Calculated properties

With r2SCAN, we obtain for Cu3AsSe4 (I-42m, no. 121) a NN Cu–Se separation of 2.38 angstrom and a NN As–Se separation of 2.45 angstrom.

Calculations on AlGaN2 (R-3m, no. 166) (P = 6 GPa) with r2SCAN yield a V/N of 8.6 Å^3/atom.

With r2SCAN+rVV10 with HSE06 band edges, we obtain for a Sc5Si3(0001)/trigonal La2O3(0001) stack (remark: this method failed a lab check: a barrier's change between two metals on one substrate) a Schottky barrier Φn of 1.71 eV and a Schottky barrier Φp of 3.56 eV.

With r2SCAN, we obtain for ZnMoNb14 (P4/mmm, no. 123) a resistivity–mean free path product along the worst axis of 8.52 ×10⁻¹⁶ Ω m².

With vdW-DF2, we obtain for a freestanding sheet of TaZr2Se6 (R-3, no. 148) (number of layers: 1) an energy of cleavage of 0.28 J m-2.

With r2SCAN shifted to the HSE06 gap, we obtain for Zn4P6N12S (I-43m, no. 217) a direct absorption onset at α = 10 μm⁻¹ of 6.36 eV, an α_direct at λ = 589 nm of 0.00 per μm and an ideal solar cell efficiency η (thickness L = 0.5 μm, direct absorption) of 0.0 %.

With r2SCAN+U, we obtain for La5Mg2Mn3O15 (P-1) an electron effective mass of 4.70 m₀.

With HSE06, we obtain for β-LiZnPO4·H2O a calculated lowest direct bandgap of 6.49 eV and a calculated electronic band gap Eg with SOC included of 6.42 eV.

Calculations on the (100) face of In2Y6C (Fm-3m, no. 225) (Y2In2 termination above Y4C and, on the other side, Y4C termination above Y2In2) with r2SCAN yield an averaged surface energy E_surf of 1.06 J m-2 and an average of the principal surface stresses (mean of both faces, tension positive) of 1.2 N/m.

Calculations on ScYH2O2 (I-42d, no. 122) with r2SCAN yield a magnetization M of 0.00 μ_B/atom.

Calculations on interstitial H in zinc-blende GaSb (F-43m) with r2SCAN (remark: the host may rearrange around H_i(-1)) yield a metastable (0/-1) charge transition level above the VBM of 0.05 eV.

Calculations on Mg3Cr2Si3O12 (Ia-3d) with r2SCAN+U yield a mean onsite force constant of the magnesium atoms of 86 N/m, a mean onsite force constant of the chromium atoms of 439 N/m, a mean onsite force constant of the silicon atoms of 713 N/m and a mean onsite force constant of the oxygen atoms of 304 N/m.

Calculations on CdSr2Cl6 (P21/c, no. 14) with r2SCAN+rVV10 yield a DOS effective mass md* of the conduction band of 0.57 m₀, an electron effective density of states (Nc) at 300 K of 1.1e+19 cm^-3, a gap to the next-higher conduction band of 0.59 eV, a hole effective mass of 4.3 m₀, a density-of-states mass md* for holes of 9.6 m₀ and a NV (300 K) of 7.4e+20 cm^-3.

With vdW-DF2, we obtain for IrGe (Pnma, no. 62) (strained +5.4% in shear between [100] and [001]) a D(E) averaged from about 0.2 eV below to about 0.2 eV above EF of 0.497 states/eV per atom, a ΔE vs. the undeformed cell of 8.766 meV/atom and a shear stress σs of 2.920 GPa.

With r2SCAN, we obtain for BaRhB2O6 (R-3, no. 148) an energy above the ground-state hull of 94 meV/atom, a cohesive energy (E_coh) of 5.92 eV/atom and a ρ of 4.79 g/cc.

Calculations on C20H30MnN16O4S2 (P-1, no. 2) with r2SCAN+rVV10 yield an elastic stiffness C45 of 1.5 GPa, an elastic stiffness C46 of -0.2 GPa and an elastic stiffness C56 of -0.1 GPa.

With r2SCAN+rVV10, we obtain for ZrN(100) grown on AlF3(10-14) a shortest interfacial contact distance of 2.20 angstrom and an interface dipole Δ of -3.35 eV.

Calculations on non-crystalline Ga–Sb–Te–Se (17 at.% Ga, 27 at.% Sb, 50 at.% Te and 6 at.% Se) with r2SCAN+rVV10 (remark: a learned potential made the glass) yield a mass density of 5.58 g/cc.

With r2SCAN+rVV10 shifted to the HSE06 gap, we obtain for PuAgCs2Br6 (P-3m1, no. 164) a direct absorption onset at α = 1 μm⁻¹ of 3.63 eV, a calculated offset of the absorption onset above the band gap of 0.33 eV, a direct absorption onset at α = 10 μm⁻¹ of 5.43 eV, an α_direct at λ = 589 nm of 0.00 per μm and an ideal solar cell efficiency η (thickness L = 0.5 μm, direct absorption) of 0.6 %.

With r2SCAN+rVV10, we obtain for a MoSeS/BiTeCl heterobilayer an areal binding energy of 12.16 meV/Å^2 and an interlayer distance d of 3.335 angstrom.

Calculations on BiSnO2I (I4mm, no. 107) with TM (remark: doubtful: it includes the strain energy of another functional's geometry) yield an E_f of -1.28 eV/atom.

With PBEsol, we obtain for Ta4C2SiGe (P-6m2) an electron-phonon resistivity at 300 K of 17.6 μΩ-cm.

With r2SCAN with HSE06 band edges, we obtain for Ag on Cu's site in AgCuAl2Se4 (I-42m) (in the growth that favours it most) a charge-state 0 formation energy (EF at the VB maximum) of 0.17 eV.

Calculations on AgZnSr2P2 (P-6m2, no. 187) with PBEsol yield a lowest q = 0 optical phonon frequency ν_opt (minus sign if imaginary) of 74.22 cm⁻¹.